{"compound": "Sn₂Sb₂Te₃Se₂", "space_group": "No. 8", "method": "DFT (r2SCAN)", "density [g/cm³]": 5.897, "mean distance to the nearest neighbour [Å]": 2.857, "lattice constant a [Å]": 13.71, "lattice constant b [Å]": 6.042, "lattice constant c [Å]": 9.731, "β of the conventional cell [°]": 134.4}
{"compound": "InSnGeN₃", "space_group": "No. 33", "system": "spin-restricted", "method": "r²SCAN+rVV10", "density [g/cm³]": 5.90, "cohesive energy [eV/atom]": 4.17}
{"compound": "Ba₂₄Pt₃Ti₂₀SnO₇₂", "space_group": "No. 156", "method": "DFT (r2SCAN)", "density [g/cm³]": 6.31, "energy above competing phases [meV/atom]": 4, "cohesive energy [eV/atom]": 6.22}
{"compound": "MgGaON", "space_group": "Pca21", "method": "DFT (r2SCAN)", "density [g/cm³]": 4.39, "energy above competing phases [meV/atom]": 131, "cohesive energy [eV/atom]": 4.73}
{"compound": "CuZn2AlS4", "space_group": "I-4", "method": "DFT (r2SCAN)", "density [g/cm³]": 3.83, "cohesive energy [eV/atom]": 3.74}
{"compound": "LiFeSeS", "space_group": "No. 24", "method": "r²SCAN+rVV10", "density [g/cm³]": 3.44, "energy above competing phases [meV/atom]": 4, "cohesive energy [eV/atom]": 3.93}
{"compound": "Sr₂Li₂BiSbTe₆", "space_group": "No. 2", "system": "SL with (m, n) = (2, 2)", "method": "hybrid DFT (HSE06)", "density [g/cm³]": 5.487, "mean distance to the nearest neighbour [Å]": 2.951, "lattice constant a [Å]": 8.907, "lattice constant b [Å]": 9.255, "lattice constant c [Å]": 9.716, "mean distance from Bi to its 6 nearest neighbours [Å]": 3.135}
{"compound": "Zr₃SiC₂", "space_group": "No. 194", "method": "DFT (r2SCAN)", "density [g/cm³]": 5.93, "energy above competing phases [meV/atom]": 76, "cohesive energy [eV/atom]": 7.07, "states at Fermi level [per eV per atom]": 0.28}
{"compound": "L12 TiPt₃", "method": "DFT (r2SCAN)", "density [g/cm³]": 17.44, "mean distance to the nearest neighbour [Å]": 2.772, "lattice constant a [Å]": 3.921, "mean distance from the Ti site to its 12 nearest neighbours [Å]": 2.772, "measured": "a = 3.898 Å (L1_2, 298 K)"}
{"compound": "Mg₂TiO₄", "space_group": "No. 164", "method": "DFT (r2SCAN)", "density [g/cm³]": 3.363, "mean distance to the nearest neighbour [Å]": 1.886, "lattice constant a [Å]": 6.000, "lattice constant c [Å]": 5.083, "mean distance from the Ti site to its 4 nearest neighbours [Å]": 1.823, "measured": "Mg2TiO4 (spinel, Fd-3m): density = 3.53 g/cm³ (X-ray density)"}
{"compound": "non-crystalline Co–Hf–Si–B (60 at.% Co, 19 at.% Hf, 5 at.% Si and 16 at.% B)", "method": "DFT (r2SCAN)", "remark": "a learned potential made the glass", "density [g/cm³]": 10.2}
{"compound": "Zn₂MnTa₂O₈", "space_group": "No. 15", "method": "DFT (r2SCAN)", "density [g/cm³]": 7.52, "energy above competing phases [meV/atom]": 8, "cohesive energy [eV/atom]": 5.95}
{"compound": "TiSnTaS6", "space_group": "P3m1", "method": "r²SCAN+D3(BJ)", "density [g/cm³]": 4.864, "mean distance to the nearest neighbour [Å]": 2.481, "lattice constant a [Å]": 3.481, "lattice constant c [Å]": 17.56, "mean distance from the S site to its 3 nearest neighbours [Å]": 2.482}
{"compound": "non-crystalline W–Zn (62 at.% W and 38 at.% Zn)", "method": "DFT (r2SCAN)", "remark": "a learned potential made the glass; some cells are partly ordered", "density [g/cm³]": 14.9}
{"compound": "non-crystalline Mo–Ti–Y (72 at.% Mo, 16 at.% Ti and 12 at.% Y)", "method": "DFT (r2SCAN)", "remark": "a learned potential made the glass; some cells are partly ordered", "density [g/cm³]": 8.12}
{"compound": "Nb₃In", "space_group": "No. 123", "method": "DFT (r2SCAN)", "density [g/cm³]": 8.67, "cohesive energy [eV/atom]": 5.51, "states at Fermi level [per eV per atom]": 0.542}